First-principles data

formula & symmetry & system & experimental value & method & remark & result \\
\hline
Y₃PtGa₃Si₂ & P6̄2m & - & - & PBEsol & - & resistivity at 300 K 52.7 μΩ cm \\
BaPt₄In₆ & P6̄m2 & - & - & r2SCAN & - & volume 21.5 Å³/atom \\
ZnGeAs₂(100) (I4̄2d)/CuBr(100) (F4̄3m), fit 2 & - & - & - & r2SCAN+rVV10 & - & shortest distance across 2.28 Å \\
RbAgSiF₆ & P312 & - & - & r2SCAN & - & elastic constant C33 23.30 GPa; elastic constant C44 12.86 GPa; Poisson's ratio (Hill average) 0.382; longitudinal speed of sound in a polycrystal 3.253 km/s; transverse speed of sound in a polycrystal 1.423 km/s; elastic Debye temperature 185.7 K \\
CuSe₂(101) (Pnnm)/InGaAs₂(100) (P4̄m2) [zincblende (110)], fit 2 & - & - & - & r2SCAN+rVV10 & - & shortest distance across 2.46 Å; interface dipole 0.556 eV \\
Ag₇NbS₆ & Pc & - & - & r2SCAN shifted to the HSE06 gap & - & calculated onset above band gap 0.39 eV; onset of direct absorption at 10 per μm 2.51 eV; direct absorption at 589 nm 0.78 per μm; efficiency of an ideal solar cell 0.5 μm thick by direct absorption 18.8 % \\
Ag2S3 & Fdd2 & - & - & PET-OMat-S (machine-learned potential) & doubtful: it relaxed to a cell whose proportions differ from the given one's by over 8% & formation energy 0.02 eV/atom \\
HfZr5N4 & C2/m & - & - & r2SCAN & - & resistivity times mean free path along worst axis 30.3 ×10⁻¹⁶ Ω m² \\
BaZnInSn₂ & I4̄m2 & - & - & r2SCAN & - & calculated band gap 0.00 eV \\
Nb₂AgF₁₂ & P1̄ & free-standing 2D crystal, 1 layer & - & r2SCAN & - & density of states within about 0.2 eV of the Fermi level 0.376 states/eV per atom \\
WMoSeS₃ & P3m1 & - & - & r2SCAN+rVV10 & - & shear modulus 40.3 GPa; Young's modulus 98.0 GPa; Poisson ratio 0.22; density 6.73 g/cm³; hydrostatic bulk modulus 40.7 GPa; universal anisotropy index 5.4 \\
Y₈AsP₄S₃ & R3̄m & - & - & r2SCAN & - & field gradient Vzz (As) -1.17 ×10²¹ V/m²; field gradient's asymmetry (As) 0.00; quadrupole coupling size (As) 8.81 MHz; highest NQR line (As) 4.41 MHz; field gradient Vzz (S) 0.79 ×10²¹ V/m²; field gradient's asymmetry (S) 0.11 \\
HfSnPt₂Se₈ & C2/m & neutral vacancy on the Se sublattice (site 2 of 4), 24-atom cell, from the pure elements & - & HSE06 & doubtful: it includes the strain energy of another functional's geometry & formation energy 1.80 eV \\
18H-SiC & P3m1 & - & SiC (3C, F-43m): pressure slope of the gap -3.4 meV/GPa (indirect gap, linear coefficient, optical absorption); SiC (β (cubic), F-43m): bulk modulus 224 GPa & r2SCAN & - & gap slope with pressure 0.4 meV/GPa; calculated gap slope with log volume -0.09 eV; calculated least direct gap slope with log volume -0.35 eV; hydrostatic bulk modulus 228 GPa \\
Fe₅Pt₄Pd & P4/mmm & (101) surface plane, 10.6 Å film & - & LDA & doubtful: it includes the strain energy of another functional's geometry & surface energy 2.89 J/m2 \\
PtSiSb & Pbca & - & - & r2SCAN & - & vibrational free energy (50 K) 37 meV/atom; vibrational free energy (100 K) 33 meV/atom; vibrational free energy (200 K) 17 meV/atom; vibrational free energy (298 K) -10 meV/atom; vibrational free energy (600 K) -135 meV/atom; vibrational free energy (1000 K) -359 meV/atom \\